1. In2GaAlSb4 (space group No. 25): GGA-PBE cell volume V 265.9 Å³, number of formula units Z 1, volume per atom 33.24 Å³
2. BaVO3 (space group No. 11): BEEF-vdW cell volume V (10 atoms) 176.9 Å³